GaIn2Ca [I4/mmm, tetragonal] was studied in r²SCAN, where its interband ε2 (3 eV) equals 8.2 and its interband ε2 (5 eV) equals 3.6.